r²SCAN predicts that HoP5 (#11) (at 600 K) has a κL,a of 3.0 W/m·K, a b-axis lattice thermal conductivity of 4.4 W/m·K and a κ_lat (c axis) of 3.8 W/m·K.

r²SCAN predicts that Cd2CuO8P2 (#2) (at 600 K) has a κL,a of 2.1 W/m·K, a b-axis lattice thermal conductivity of 2.0 W/m·K and a κ_lat (c axis) of 1.9 W/m·K.

r²SCAN predicts that Al6Ca4O12Te (#217) (at 300 K) has a lattice component of thermal conductivity (κl) of 2.4 W/m·K, an isotopically pure κph of 2.7 W/m·K, a lattice thermal conductivity at a crystallite size of 100 nm of 2.1 W/m·K, a thermal diffusivity of the lattice of 1.4 mm²/s, a ρc_v of 1.76 MJ/(m³ K) and a heat-capacity-weighted anharmonic phonon linewidth as a percentage of frequency of 3.0.

r²SCAN+rVV10 gives AgAlIn4Te8 (#111) (at 300 K) a lattice component of thermal conductivity (κl) of 1.8 W/m·K, an isotopically pure κph of 1.8 W/m·K, a lattice thermal conductivity at a crystallite size of 100 nm of 1.2 W/m·K, a thermal diffusivity of the lattice of 1.5 mm²/s, a ρc_v of 1.17 MJ/(m³ K) and a heat-capacity-weighted anharmonic phonon linewidth as a percentage of frequency of 1.7.

r²SCAN predicts that LaAu2O4 (C2/c) (at 300 K) has a κL,a of 8.4 W/m·K, a b-axis lattice thermal conductivity of 8.3 W/m·K and a κ_lat (c axis) of 8.3 W/m·K.

r²SCAN+U predicts that orthorhombic perovskite CrO3Sc (at 600 K) has a κL,a of 3.7 W/m·K, a b-axis lattice thermal conductivity of 3.2 W/m·K and a κ_lat (c axis) of 2.9 W/m·K.

r²SCAN predicts that Sr2YBiO6 (P21/c) (at 300 K) has a lattice component of thermal conductivity (κl) of 3.5 W/m·K, an isotopically pure κph of 3.5 W/m·K, a lattice thermal conductivity at a crystallite size of 100 nm of 2.5 W/m·K, a thermal diffusivity of the lattice of 1.5 mm²/s, a ρc_v of 2.33 MJ/(m³ K) and a heat-capacity-weighted anharmonic phonon linewidth as a percentage of frequency of 2.9.

r²SCAN+rVV10 gives LuRbSe2 (#166) (at 600 K) a κL,a of 1.9 W/m·K, a b-axis lattice thermal conductivity of 1.9 W/m·K and a κ_lat (c axis) of 1.2 W/m·K.